compound; space group; functional; remark; result
ZnAl2GeAs4; I-42m; r2SCAN meta-GGA; -; total magnetic moment 0.00 μB per formula unit
Hf2ZrNbWC5; P63mc; r2SCAN meta-GGA; -; magnetic moment 0.00 μB/formula unit
Ir2Ho2Si; Immm; r2SCAN meta-GGA; 4f moments left out; total spin moment per formula unit 0.00 μB
Mn5Si3-type Zr5Si3; -; r2SCAN meta-GGA; -; net magnetic moment 0.00 μB/formula unit
BeOs2V; Fm-3m; r2SCAN meta-GGA; -; total spin moment per formula unit 0.00 μB
ZnB2N2; R-3m; r2SCAN+rVV10; -; magnetic moment 0.00 μB/formula unit
WCrCuS4; P2/m; DFT (PBEsol); another spin order may be lower; total magnetic moment per formula unit 1.58 μB
Ru2CoIr12; I4/m; BEEF-vdW; another spin order may be lower; magnetic moment 1.52 μB/formula unit
CuNiPtFe; I-4m2; MS1; -; magnetic moment per formula unit 4.11 μB
CsCl-type CuTi; -; DFT (PBE); -; magnetic moment per formula unit 0.74 μB
Mg2Au3PaO6; P63/mcm; r2SCAN meta-GGA; -; total magnetic moment 0.00 μB/formula unit
CdMg2Te3; I-4m2; r2SCAN+rVV10; -; magnetic moment 0.00 μB per formula unit
AuMgSb; P6_3/mmc; DFT (PBE); -; magnetic moment per formula unit 0.00 μB
GaFe3Ta2; P6_3/mmc; r2SCAN meta-GGA; -; total magnetic moment per formula unit 0.00 μB
C15b Ni4MgNd; -; r2SCAN meta-GGA; "4f moments left out; the magnetic order is undecided"; net moment 0.65 μB/formula unit
monoclinic Ni3Ta; -; r2SCAN meta-GGA; -; magnetic moment per formula unit 0.00 μB
PbZnNi6; P-6m2; DFT (PBEsol); another spin order may be lower; net magnetic moment 0.96 μB per formula unit
SrRbBr3; R-3c; r2SCAN meta-GGA; -; magnetic moment 0.00 μB per formula unit
AlSiAs4Te3; P-3; r2SCAN+rVV10; -; magnetic moment per formula unit 0.00 μB
Ga2ZnGeN4; I-42m; r2SCAN+rVV10; -; total magnetic moment per formula unit 0.00 μB
AlGaMn2; P4/mmm; r2SCAN meta-GGA; other calculations of this phase find no net moment; net magnetic moment 6.61 μB per formula unit
Ge2SiO6; P4_2/mnm; r2SCAN+rVV10; -; total magnetic moment 0.00 μB per formula unit
AlCuBaNa2Si3; Pmn2_1; r2SCANh; -; total magnetic moment per formula unit 0.00 μB
In11YN12; Cm; r2SCAN+rVV10; -; net magnetic moment 0.00 μB/formula unit
InBiTe; P-3m1; HSE06 hybrid DFT; -; net moment per formula unit 0.00 μB
HgNa; P4/mmm; r2SCAN meta-GGA; -; magnetic moment 0.00 μB per formula unit
MnFe2Si; Fm-3m; DFT-LDA; in its own antiferromagnetic order; magnetic moment 0.00 μB per formula unit
PdCo3; Pmm2; DFT (PBE); another spin order may be lower; total magnetic moment 5.40 μB/formula unit
Mg35Se; P-6m2; r2SCAN meta-GGA; -; magnetic moment 0.00 μB/formula unit
CrBaS2; P4/nmm; r2SCANh; -; net moment 0.00 μB per formula unit
beta-HfB2O5; -; r2SCAN meta-GGA; -; net moment per formula unit 0.00 μB
Cr2ZnO4; I4_1/amd; DFT (PBEsol); -; net moment per formula unit 0.00 μB